Within r2SCAN, Y5AgGa2 in I4/mcm is found to have a convex hull distance ΔE_hull of 24 meV/atom, an E_coh of 4.11 eV atom⁻¹ and a theoretical density of 5.46 g/cc.
Within r2SCAN, BiMgS2Br in C2/m is found to have a convex hull distance ΔE_hull of 0.0 meV/atom, an E_coh of 3.33 eV atom⁻¹, a theoretical density of 5.20 g/cc and a SOC-corrected formation energy of -1.025 eV atom⁻¹.
HgPaSnI6 in P-31c was studied in r2SCAN+rVV10, where its convex hull distance ΔE_hull equals 58 meV/atom, its E_coh equals 2.94 eV atom⁻¹, its theoretical density equals 5.20 g/cc and its SOC-corrected formation energy equals -0.717 eV atom⁻¹.
Within r2SCAN+rVV10, HgGa2SnCl8 in R-3m is found to have a convex hull distance ΔE_hull of 50 meV/atom, an E_coh of 2.92 eV atom⁻¹, a theoretical density of 3.63 g/cc and a SOC-corrected formation energy of -1.179 eV atom⁻¹.
Within r2SCAN+U, InTiVF6 in C2/c is found to have a convex hull distance ΔE_hull of 75 meV/atom and a theoretical density of 3.56 g/cc.
LaMo(PO4)2 in P-3m1 was studied in r2SCAN+U, where its convex hull distance ΔE_hull equals 49 meV/atom and its theoretical density equals 4.35 g/cc.
Within r2SCAN, CuNb13O33 in C2/m is found to have a convex hull distance ΔE_hull of 3 meV/atom, an E_coh of 6.67 eV atom⁻¹ and a theoretical density of 4.47 g/cc.
Yb4Ge3O9F6 in Cmcm was studied in r2SCAN, where its convex hull distance ΔE_hull equals 0.0 meV/atom, its E_coh equals 5.39 eV atom⁻¹, its theoretical density equals 7.03 g/cc and its SOC-corrected formation energy equals -3.110 eV atom⁻¹.
Within r2SCAN, Hf7TiO16 in P-1 is found to have a convex hull distance ΔE_hull of 16 meV/atom, an E_coh of 7.67 eV atom⁻¹, a theoretical density of 9.49 g/cc, a SOC-corrected formation energy of -3.722 eV atom⁻¹ and a cohesive energy E_c including the spin-orbit interaction of 7.57 eV atom⁻¹.
Ba2NdAlO5 in P21 was studied in r2SCAN (remark: 4f levels left out), where its convex hull distance ΔE_hull equals 14 meV/atom and its theoretical density equals 5.78 g/cc.
NaTlFeBr5 in C2/c was studied in r2SCAN+U+rVV10, where its convex hull distance ΔE_hull equals 63 meV/atom, its theoretical density equals 4.29 g/cc and its SOC-corrected formation energy equals -0.948 eV atom⁻¹.
Al2TiBr8 in Pnnm was studied in r2SCAN+U+rVV10, where its convex hull distance ΔE_hull equals 0.0 meV/atom and its theoretical density equals 3.66 g/cc.
Within r2SCAN, Fr3PbHg2F9 in P-3m1 is found to have a convex hull distance ΔE_hull of 0.0 meV/atom, a theoretical density of 7.77 g/cc and a SOC-corrected formation energy of -2.312 eV atom⁻¹.
KBa2Al2F11 in I4/mmm was studied in r2SCAN, where its convex hull distance ΔE_hull equals 16 meV/atom, its E_coh equals 5.30 eV atom⁻¹ and its theoretical density equals 3.86 g/cc.
Within r2SCAN, AcNpO4 in C2/c is found to have a convex hull distance ΔE_hull of 35 meV/atom, an E_coh of 6.76 eV atom⁻¹, a theoretical density of 9.30 g/cc and a SOC-corrected formation energy of -3.574 eV atom⁻¹.
Cs2KAuO2 in P4_2/mnm was studied in r2SCAN+rVV10, where its convex hull distance ΔE_hull equals 39 meV/atom, its E_coh equals 3.15 eV atom⁻¹, its theoretical density equals 5.63 g/cc and its SOC-corrected formation energy equals -1.149 eV atom⁻¹.
Within r2SCAN, NaBi3O4At2 in Amm2 is found to have a convex hull distance ΔE_hull of 0.0 meV/atom, a theoretical density of 8.41 g/cc and a SOC-corrected formation energy of -1.062 eV atom⁻¹.
Within r2SCAN, NaAgUS3 in P2_1/m is found to have a convex hull distance ΔE_hull of 21 meV/atom, an E_coh of 4.37 eV atom⁻¹, a theoretical density of 5.37 g/cc and a SOC-corrected formation energy of -1.318 eV atom⁻¹.
CsAsBrF3 in P-1 was studied in r2SCAN, where its convex hull distance ΔE_hull equals 0.0 meV/atom, its E_coh equals 3.48 eV atom⁻¹ and its theoretical density equals 3.90 g/cc.
Tl2Pt(CN)4 in P2_1/c was studied in r2SCAN, where its convex hull distance ΔE_hull equals 175 meV/atom, its E_coh equals 5.27 eV atom⁻¹, its theoretical density equals 5.45 g/cc and its SOC-corrected formation energy equals 0.170 eV atom⁻¹. As measured, Tl2Pt(CN)4 (phase not stated) has a density of 5.44 g/cm³ (single crystal, X-ray density from cell volume, orthorhombic, X-ray diffraction).
Within r2SCAN+rVV10, CsLaTeCl2 in Cmcm is found to have a convex hull distance ΔE_hull of 80 meV/atom, an E_coh of 4.30 eV atom⁻¹, a theoretical density of 4.03 g/cc and a SOC-corrected formation energy of -2.274 eV atom⁻¹.
CoSbSe in P2_13 was studied in r2SCAN, where its convex hull distance ΔE_hull equals 26 meV/atom, its E_coh equals 3.54 eV atom⁻¹, its theoretical density equals 7.96 g/cc and its SOC-corrected formation energy equals -0.272 eV atom⁻¹. Experiment gives CoSbSe (marcasite type, Pnnm) a density of 7.68 g/cm³ (298 K, X-ray density).
Within r2SCAN, Sr2AgGaF8 in C2/m is found to have a convex hull distance ΔE_hull of 59 meV/atom, an E_coh of 4.61 eV atom⁻¹ and a theoretical density of 4.52 g/cc.
Within r2SCAN+rVV10, CsAuSe in Cmcm is found to have a convex hull distance ΔE_hull of 0.0 meV/atom, an E_coh of 3.29 eV atom⁻¹, a theoretical density of 6.49 g/cc and a SOC-corrected formation energy of -0.842 eV atom⁻¹.
Within r2SCAN, Cs3RbK2F6 in C2/m is found to have a convex hull distance ΔE_hull of 18 meV/atom, an E_coh of 3.68 eV atom⁻¹ and a theoretical density of 4.00 g/cc.
Within r2SCAN, Cu2CrSiS4 in I-42m is found to have a convex hull distance ΔE_hull of 63 meV/atom, an E_coh of 4.09 eV atom⁻¹ and a theoretical density of 3.82 g/cc.
LiTlPdO4 in Imma was studied in r2SCAN, where its convex hull distance ΔE_hull equals 78 meV/atom, its E_coh equals 3.70 eV atom⁻¹, its theoretical density equals 6.89 g/cc and its SOC-corrected formation energy equals -0.954 eV atom⁻¹.
Within r2SCAN+rVV10, CsGdHgS3 in Cmcm is found to have a convex hull distance ΔE_hull of 1 meV/atom, an E_coh of 4.02 eV atom⁻¹, a theoretical density of 5.71 g/cc and a SOC-corrected formation energy of -1.522 eV atom⁻¹.
LiAcAsH in P4/nmm was studied in r2SCAN, where its convex hull distance ΔE_hull equals 0.0 meV/atom, its E_coh equals 3.71 eV atom⁻¹, its theoretical density equals 6.64 g/cc and its SOC-corrected formation energy equals -1.131 eV atom⁻¹.
Within r2SCAN, FER-type zeolite SiO2 in Immm is found to have a convex hull distance ΔE_hull of 19 meV/atom, an E_coh of 6.45 eV atom⁻¹ and a theoretical density of 1.77 g/cc. Experiment gives SiO2 (hexagonal) a density of 2650 kg/m³ (298 K). Experiment gives SiO2 (quartz, P3121) a cohesive energy of 1851 kJ/mol (0 K).
Within r2SCAN+rVV10, Fr2IF in P4/nmm is found to have a convex hull distance ΔE_hull of 20 meV/atom, a theoretical density of 5.70 g/cc and a SOC-corrected formation energy of -2.264 eV atom⁻¹.
Rb2MnPdBr6 in Fm-3m was studied in r2SCAN+U+rVV10, where its convex hull distance ΔE_hull equals 46 meV/atom and its theoretical density equals 4.61 g/cc.